{"compound": "Mo15Se19", "space_group": "P63/m", "method": "r²SCAN", "magnetic moment per formula unit [μB]": 0.00}